formula & space group & method & mean combined spin moment of each Gd atom and the polarization it induces [μ_B] \\
\hline
GdBrF2 & R-3m & r²SCAN+rVV10 & 7 \\